NbVO<sub>4</sub> (space group #109)
functional: r2SCAN meta-GGA
remark: without LO-TO splitting
highest Γ-point phonon frequency: 799 cm^-1

Cd<sub>2</sub>Mg<sub>2</sub>SeTe<sub>3</sub> (space group #156)
functional: r2SCAN meta-GGA
remark: without LO-TO splitting
highest Γ-point phonon frequency: 274 cm^-1